Simulation summary

formula  space group  theory  result
Cs3Au2Br7  I4/mmm  r2SCAN+rVV10  avg. Bader charge (Cs) 0.85 e; avg. Bader charge (Au) 0.43 e; avg. Bader charge (Br) -0.49 e
O6 Pd1 Rh2 Zn1  Cmmm, #65  r²SCAN  avg. Bader charge (Zn) 1.37 e; avg. Bader charge (Pd) 1.07 e; avg. Bader charge (Rh) 1.60 e; avg. Bader charge (O) -0.94 e
Au3 Cs2 O2 Rb5  I4/mmm, #139  r²SCAN  avg. Bader charge (Cs) 0.76 e; avg. Bader charge (Rb) 0.78 e; avg. Bader charge (Au) -0.82 e; avg. Bader charge (O) -1.47 e
Ag1 Cu1 In2 S4  I-42m, #121  r²SCAN  avg. Bader charge (Ag) 0.40 e; avg. Bader charge (Cu) 0.54 e; avg. Bader charge (In) 1.33 e; avg. Bader charge (S) -0.90 e
Co3FeS4  P-43m  r²SCAN  avg. Bader charge (Co) 0.76 e; avg. Bader charge (Fe) 0.90 e; avg. Bader charge (S) -0.79 e
Ni1 Ti1 Zr1  Pnma, #62  r²SCAN  avg. Bader charge (Zr) 1.19 e; avg. Bader charge (Ti) 1.08 e; avg. Bader charge (Ni) -2.27 e
Au2 In4 Pt1  P-1, #2  r²SCAN  avg. Bader charge (Pt) -1.00 e; avg. Bader charge (Au) -0.78 e; avg. Bader charge (In) 0.64 e
Cu(SO4)2  C2/m  r2SCAN+rVV10  avg. Bader charge (Cu) 1.49 e; avg. Bader charge (S) 4.00 e; avg. Bader charge (O) -1.19 e
Al1 Cr1 Ta1  Amm2, #38  r²SCAN  avg. Bader charge (Ta) 0.44 e; avg. Bader charge (Cr) -0.95 e
carbon dioxide (CO2)  P42/mnm, #136  r2SCAN+rVV10  avg. Bader charge (C) 2.39 e; avg. Bader charge (O) -1.19 e
B20 iron germanide  -  r²SCAN  avg. Bader charge (Fe) 0.21 e; avg. Bader charge (Ge) -0.21 e
Cd1 Li1 Ni4  F-43m, #216  r²SCAN  avg. Bader charge (Li) 0.87 e; avg. Bader charge (Ni) -0.28 e; avg. Bader charge (Cd) 0.26 e
I5 Mn1 Sr1 Tl1  C2/c, #15  r2SCAN+U+rVV10  avg. Bader charge (Tl) 0.67 e; avg. Bader charge (Sr) 1.54 e; avg. Bader charge (Mn) 1.18 e; avg. Bader charge (I) -0.68 e
Li3 Pu1 Te6 Y2  C2/m, #12  r2SCAN+rVV10  avg. Bader charge (Li) 0.91 e; avg. Bader charge (Y) 1.86 e; avg. Bader charge (Pu) 1.59 e; avg. Bader charge (Te) -1.34 e
Ni1 Ru1 Ta2  I4/mmm, #139  r²SCAN  avg. Bader charge (Ta) 0.98 e; avg. Bader charge (Ni) -0.70 e; avg. Bader charge (Ru) -1.26 e
YCoAl4  Pmma  r²SCAN  avg. Bader charge (Y) 1.51 e; avg. Bader charge (Co) -4.47 e; avg. Bader charge (Al) 0.74 e
Ga4 Ni6 Sr1  P-6m2, #187  r²SCAN  avg. Bader charge (Sr) 1.32 e; avg. Bader charge (Ni) -0.27 e; avg. Bader charge (Ga) 0.07 e
Zr4PTe4  C2/m  r2SCAN+rVV10  avg. Bader charge (Zr) 1.59 e; avg. Bader charge (P) -2.16 e; avg. Bader charge (Te) -1.05 e
LuGeO3Cl  C2/m  r²SCAN  avg. Bader charge (Lu) 2.21 e; avg. Bader charge (Ge) 2.54 e; avg. Bader charge (O) -1.33 e; avg. Bader charge (Cl) -0.77 e
Ac3Cu2CmO8  P4mm, #99  r2SCAN+U  avg. Bader charge (Cu) 0.99 e; avg. Bader charge (Ac) 2.23 e; mean net Bader charge per curium atom 2.13 e; avg. Bader charge (O) -1.35 e
Au6Ga2Ge  C2/m  r²SCAN  avg. Bader charge (Au) -0.31 e; avg. Bader charge (Ga) 0.74 e; avg. Bader charge (Ge) 0.38 e
Ag6 Hf1 Y1  Pmm2, #25  r²SCAN  avg. Bader charge (Y) 1.73 e; avg. Bader charge (Hf) 1.64 e; avg. Bader charge (Ag) -0.56 e
Ba3 O1 Si1  C2/m, #12  r2SCAN+rVV10  avg. Bader charge (Ba) 1.03 e; avg. Bader charge (Si) -1.61 e; avg. Bader charge (O) -1.47 e
LiTaSe3  C2  r²SCAN  avg. Bader charge (Li) 0.90 e; avg. Bader charge (Ta) 1.93 e; avg. Bader charge (Se) -0.94 e
C10H11ClN2OS  P-1, #2  r2SCAN+rVV10  avg. Bader charge (C) 0.26 e; avg. Bader charge (H) 0.15 e; avg. Bader charge (O) -1.23 e; avg. Bader charge (N) -1.33 e; avg. Bader charge (S) -0.02 e; avg. Bader charge (Cl) -0.31 e
La1 Mn1 N4 Sr1  P21/m, #11  r²SCAN  avg. Bader charge (Sr) 1.57 e; avg. Bader charge (La) 1.95 e; avg. Bader charge (Mn) 1.56 e; avg. Bader charge (N) -1.27 e
Li3Y2ScSe6  C2/m  r²SCAN  avg. Bader charge (Li) 0.91 e; avg. Bader charge (Y) 1.96 e; avg. Bader charge (Sc) 1.82 e; avg. Bader charge (Se) -1.41 e
Ga1 Ge2 Ru3 Sc3  P-62m, #189  r²SCAN  avg. Bader charge (Sc) 1.58 e; avg. Bader charge (Ru) -0.91 e; avg. Bader charge (Ga) -0.02 e; avg. Bader charge (Ge) -1.00 e
Cu1 F6 Pd1 Tl2  I4/mmm, #139  r2SCAN+U  avg. Bader charge (Tl) 0.89 e; avg. Bader charge (Cu) 1.42 e; avg. Bader charge (Pd) 1.31 e; avg. Bader charge (F) -0.75 e
Ca1 Fe1 N4 Ta2  Cmcm, #63  r²SCAN  avg. Bader charge (Ca) 1.47 e; avg. Bader charge (Fe) 0.77 e; avg. Bader charge (Ta) 2.28 e; avg. Bader charge (N) -1.70 e
Ag4 Ga3 Zn1  Immm, #71  r²SCAN  avg. Bader charge (Ag) -0.14 e; avg. Bader charge (Zn) 0.18 e; avg. Bader charge (Ga) 0.12 e
scheelite-type holmium orthovanadate  -  r²SCAN  avg. Bader charge (Ho) 2.29 e; avg. Bader charge (V) 2.31 e; avg. Bader charge (O) -1.15 e